Calculated properties

## ZrTa2 (P63/mmc)
r2SCAN meta-GGA results
calculated band gap: 0.00 eV